DFT results

compound	space group	theory	result
Y2ScZrN4	P2/m	r²SCAN	number of 2p electrons per nitrogen atom in filled states 4.2; DOS-weighted average of E − E_F over occupied N 2p states -3.93 eV
orthorhombic iron palladium (FePd)	Pmma, orthorhombic	r²SCAN	number of 3d electrons per iron atom in filled states 6.5; DOS-weighted average of E − E_F over occupied Fe 3d states -3.42 eV; number of 4d electrons per palladium atom in filled states 9.3; DOS-weighted average of E − E_F over occupied Pd 4d states -3.56 eV
monoclinic PbPdBr6	C2/c, monoclinic	r2SCAN+rVV10	number of 6s electrons per lead atom in filled states 2.0; mean energy of the filled lead 6s states measured from the valence band edge -6.51 eV; number of 6p electrons per lead atom in filled states 1.3; number of 4d electrons per palladium atom in filled states 8.5; mean energy of the filled palladium 4d states measured from the valence band edge -3.48 eV; number of 4p electrons per bromine atom in filled states 5.2
tetragonal Ca2MgZn4Al3	P-4m2, tetragonal	r²SCAN	number of 3d electrons per zinc atom in filled states 10; DOS-weighted average of E − E_F over occupied Zn 3d states -7.48 eV; number of 3p electrons per aluminum atom in filled states 3.4; DOS-weighted average of E − E_F over occupied Al 3p states -2.33 eV
monoclinic KSrSnCl5	C2/c, monoclinic	r2SCAN+rVV10	number of 3p electrons per potassium atom in filled states 6.0; mean energy of the filled potassium 3p states measured from the valence band edge -12.35 eV; number of 5s electrons per tin atom in filled states 1.9; mean energy of the filled tin 5s states measured from the valence band edge -4.39 eV; number of 5p electrons per tin atom in filled states 1.4; number of 3p electrons per chlorine atom in filled states 5.6
tetragonal NiHf2N2	I4/mmm, tetragonal	r²SCAN	number of 3d electrons per nickel atom in filled states 8.7; DOS-weighted average of E − E_F over occupied Ni 3d states -2.45 eV; number of 5d electrons per hafnium atom in filled states 2.5; DOS-weighted average of E − E_F over occupied Hf 5d states -4.24 eV; number of 2p electrons per nitrogen atom in filled states 4.2; DOS-weighted average of E − E_F over occupied N 2p states -5.73 eV
orthorhombic Sr5In2N4	Cmce, orthorhombic	r²SCAN	number of 5s electrons per indium atom in filled states 1.1; DOS-weighted average of E − E_F over occupied In 5s states -5.51 eV; number of 5p electrons per indium atom in filled states 1.7; DOS-weighted average of E − E_F over occupied In 5p states -2.41 eV; number of 2p electrons per nitrogen atom in filled states 4.6; DOS-weighted average of E − E_F over occupied N 2p states -1.86 eV
trigonal Ba2(BO3)Br	P-3m1, trigonal	r²SCAN	number of 4p electrons per bromine atom in filled states 5.8; mean energy of the filled bromine 4p states measured from the valence band edge -2.31 eV
monoclinic C4H12I3O2S2Tl	C2/c, monoclinic	r2SCAN+rVV10	number of 5p electrons per iodine atom in filled states 5.3; mean energy of the filled iodine 5p states measured from the valence band edge -0.74 eV
orthorhombic BaSr3Au3	Cmcm, orthorhombic	r²SCAN	number of 5p electrons per barium atom in filled states 6.0; DOS-weighted average of E − E_F over occupied Ba 5p states -14.56 eV; number of 5d electrons per gold atom in filled states 9.9; DOS-weighted average of E − E_F over occupied Au 5d states -4.77 eV
tetragonal Ba2Pt4CuZn3	P-4m2, tetragonal	r²SCAN	number of 3d electrons per zinc atom in filled states 10; DOS-weighted average of E − E_F over occupied Zn 3d states -7.12 eV
orthorhombic La3Fe2Ga9	Immm, orthorhombic	r²SCAN	number of 4s electrons per gallium atom in filled states 1.0; DOS-weighted average of E − E_F over occupied Ga 4s states -6.58 eV; number of 4p electrons per gallium atom in filled states 2.1; DOS-weighted average of E − E_F over occupied Ga 4p states -3.07 eV
InO2H	Pnnm	r²SCAN	number of 5s electrons per indium atom in filled states 0.6; mean energy of the filled indium 5s states measured from the valence band edge -4.49 eV; number of 5p electrons per indium atom in filled states 0.7; mean energy of the filled indium 5p states measured from the valence band edge -2.75 eV; number of 2p electrons per oxygen atom in filled states 4.9; mean energy of the filled oxygen 2p states measured from the valence band edge -2.08 eV
Ba2CoF6	P-1	r2SCAN+U	number of 5p electrons per barium atom in filled states 5.9; mean energy of the filled barium 5p states measured from the valence band edge -10.45 eV; number of 3d electrons per cobalt atom in filled states 7.2; mean energy of the filled cobalt 3d states measured from the valence band edge -2.19 eV; number of 2p electrons per fluorine atom in filled states 5.8; mean energy of the filled fluorine 2p states measured from the valence band edge -3.30 eV
rhombohedral Rb3Y3ThTe8	R-3m, rhombohedral	r2SCAN+rVV10	number of 4p electrons per rubidium atom in filled states 6.0; mean energy of the filled rubidium 4p states measured from the valence band edge -11.06 eV; number of 4d electrons per yttrium atom in filled states 1.8; number of 6d electrons per thorium atom in filled states 2.4; number of 5f electrons per thorium atom in filled states 0.6; mean energy of the filled thorium 5f states measured from the valence band edge -0.89 eV
orthorhombic Cs2MnTe3	Cmcm, orthorhombic	r2SCAN+rVV10	number of 5p electrons per cesium atom in filled states 6.0; DOS-weighted average of E − E_F over occupied Cs 5p states -8.58 eV; number of 3d electrons per manganese atom in filled states 5.4; DOS-weighted average of E − E_F over occupied Mn 3d states -2.91 eV; number of 5s electrons per tellurium atom in filled states 1.9; DOS-weighted average of E − E_F over occupied Te 5s states -10.48 eV
monoclinic Ba4PtCu	P2/m, monoclinic	r2SCAN+rVV10	number of 5p electrons per barium atom in filled states 6.0; DOS-weighted average of E − E_F over occupied Ba 5p states -14.31 eV; number of 5d electrons per platinum atom in filled states 9.5; DOS-weighted average of E − E_F over occupied Pt 5d states -3.11 eV; number of 3d electrons per copper atom in filled states 9.9; DOS-weighted average of E − E_F over occupied Cu 3d states -3.04 eV
cubic HfRhIrAl	F-43m, cubic	r²SCAN	number of 5d electrons per hafnium atom in filled states 2.9; DOS-weighted average of E − E_F over occupied Hf 5d states -3.96 eV; number of 4d electrons per rhodium atom in filled states 8.4; DOS-weighted average of E − E_F over occupied Rh 4d states -3.41 eV; number of 5d electrons per iridium atom in filled states 8.0; DOS-weighted average of E − E_F over occupied Ir 5d states -3.73 eV
orthorhombic La3Co2Ge3	Cmcm, orthorhombic	r²SCAN	number of 5d electrons per lanthanum atom in filled states 2.2; DOS-weighted average of E − E_F over occupied La 5d states -2.13 eV; number of 4f electrons per lanthanum atom in filled states 0.2; DOS-weighted average of E − E_F over occupied La 4f states -1.49 eV; number of 3d electrons per cobalt atom in filled states 7.7; DOS-weighted average of E − E_F over occupied Co 3d states -2.26 eV
triclinic C13H11NSSe	P-1, triclinic	r2SCAN+rVV10	number of 2p electrons per carbon atom in filled states 2.8; mean energy of the filled carbon 2p states measured from the valence band edge -5.02 eV; number of 1s electrons per hydrogen atom in filled states 0.6; mean energy of the filled hydrogen 1s states measured from the valence band edge -6.14 eV; number of 2p electrons per nitrogen atom in filled states 3.4; mean energy of the filled nitrogen 2p states measured from the valence band edge -3.90 eV
Ba9In4H	I4/m	r²SCAN	number of 5p electrons per barium atom in filled states 6.0; DOS-weighted average of E − E_F over occupied Ba 5p states -14.30 eV; number of 5s electrons per indium atom in filled states 1.7; DOS-weighted average of E − E_F over occupied In 5s states -4.78 eV; number of 5p electrons per indium atom in filled states 3.4; DOS-weighted average of E − E_F over occupied In 5p states -0.66 eV
tetragonal CuIn5	I4/mcm, tetragonal	r²SCAN	number of 3d electrons per copper atom in filled states 9.7; DOS-weighted average of E − E_F over occupied Cu 3d states -3.40 eV; number of 5s electrons per indium atom in filled states 1.2; DOS-weighted average of E − E_F over occupied In 5s states -5.09 eV; number of 5p electrons per indium atom in filled states 1.9; DOS-weighted average of E − E_F over occupied In 5p states -3.69 eV
orthorhombic La2RhPt9	Cmmm, orthorhombic	r²SCAN	number of 5d electrons per platinum atom in filled states 8.9; DOS-weighted average of E − E_F over occupied Pt 5d states -3.38 eV
orthorhombic Sc2AuSi3	Fmmm, orthorhombic	r²SCAN	number of 3d electrons per scandium atom in filled states 2.0; DOS-weighted average of E − E_F over occupied Sc 3d states -2.28 eV; number of 5d electrons per gold atom in filled states 9.5; DOS-weighted average of E − E_F over occupied Au 5d states -6.48 eV; number of 3p electrons per silicon atom in filled states 3.2; DOS-weighted average of E − E_F over occupied Si 3p states -4.38 eV
monoclinic Sr2PtSbO6	C2/m, monoclinic	r²SCAN	number of 5d electrons per platinum atom in filled states 7.9; mean energy of the filled platinum 5d states measured from the valence band edge -2.77 eV; number of 5s electrons per antimony atom in filled states 0.7; mean energy of the filled antimony 5s states measured from the valence band edge -8.17 eV; number of 5p electrons per antimony atom in filled states 1.1; mean energy of the filled antimony 5p states measured from the valence band edge -4.90 eV
triclinic Cs2SrPu3O12	P-1, triclinic	r2SCAN+U	number of 2p electrons per oxygen atom in filled states 4.5; mean energy of the filled oxygen 2p states measured from the valence band edge -2.41 eV
orthorhombic La5Sn	Cmmm, orthorhombic	r²SCAN	number of 5p electrons per tin atom in filled states 2.8; DOS-weighted average of E − E_F over occupied Sn 5p states -1.89 eV
rhombohedral La2ZrFe9	R-3m, rhombohedral	r²SCAN	number of 3d electrons per iron atom in filled states 6.7; DOS-weighted average of E − E_F over occupied Fe 3d states -2.56 eV
Pu2Se3	Pnma	r2SCAN+rVV10	number of 6d electrons per plutonium atom in filled states 2.1; number of 5f electrons per plutonium atom in filled states 5.3; DOS-weighted average of E − E_F over occupied Pu 5f states -1.17 eV; number of 4p electrons per selenium atom in filled states 4.4; DOS-weighted average of E − E_F over occupied Se 4p states -3.09 eV
YSbO4	C2/c	r²SCAN	number of 4d electrons per yttrium atom in filled states 1.1; mean energy of the filled yttrium 4d states measured from the valence band edge -2.58 eV; number of 5s electrons per antimony atom in filled states 0.7; mean energy of the filled antimony 5s states measured from the valence band edge -7.71 eV; number of 5p electrons per antimony atom in filled states 1.1; mean energy of the filled antimony 5p states measured from the valence band edge -4.41 eV
triclinic C14H18Br2HgN2	P-1, triclinic	r2SCAN+rVV10	number of 2p electrons per nitrogen atom in filled states 3.4; mean energy of the filled nitrogen 2p states measured from the valence band edge -3.48 eV; number of 1s electrons per hydrogen atom in filled states 0.7; mean energy of the filled hydrogen 1s states measured from the valence band edge -4.67 eV; number of 5d electrons per mercury atom in filled states 9.9; mean energy of the filled mercury 5d states measured from the valence band edge -5.07 eV
Sr2LaNi9	R-3m	r²SCAN	number of 5d electrons per lanthanum atom in filled states 2.5; DOS-weighted average of E − E_F over occupied La 5d states -2.93 eV; number of 4f electrons per lanthanum atom in filled states 0.3; DOS-weighted average of E − E_F over occupied La 4f states -1.89 eV; number of 3d electrons per nickel atom in filled states 8.9; DOS-weighted average of E − E_F over occupied Ni 3d states -1.74 eV